First-principles data

formula; symmetry; system; functional; remark; result
BaSrHf2O6; P4/mmm; +1% biaxial strain in the (100) plane; DFT-PBEsol; -; computed minimum direct energy gap 3.754 eV
LaMn2TaO6; P21; -; r2SCAN+U; -; "ρ 7.02 g cm⁻³; energy relative to competing phases 26 meV atom⁻¹"
tetragonal ZrIn; P4/nmm; -; DFT-PBEsol; -; formation energy from the elements -0.15 eV/atom
rhombohedral NaTaAs2; R-3m; -; DFT-PBEsol; doubtful: it relaxed to a cell whose proportions differ from the given one's by over 8%; "density of states within about 0.2 eV of the Fermi energy 0.448 states/eV per atom; mean carrier speed at the Fermi energy 3.950 10⁵ m/s"
tetragonal BaCaSi2O6; P4/mmm; -; DFT-r2SCAN; -; "ρ 5.47 g cm⁻³; cohesive energy per atom 5.94 eV/atom"
cubic Ba; Im-3m; [111] axis strained by +2.4%, remaining dimensions unchanged; DFT-PBEsol; -; "basal-plane resistivity scaling figure of merit (ρ_0λ) 24.33 10⁻¹⁶ Ω m²; ρ_0 × λ (∥ c) 22.96 10⁻¹⁶ Ω m²; E(ε) − E(0) 2.501 meV atom⁻¹; uniaxial stress σ (positive in tension) 0.556 GPa"
orthorhombic K2NiP2; Cmcm; -; DFT-HSE06; -; computed VBM–CBM gap 1.81 eV
cristobalite-type BPO4; I-4; +1.5% biaxial strain in the (001) plane, other dimensions held; DFT (LDA); -; "E(ε) − E(0) 1.570 meV atom⁻¹; mean in-plane stress (negative in compression) 1.603 GPa"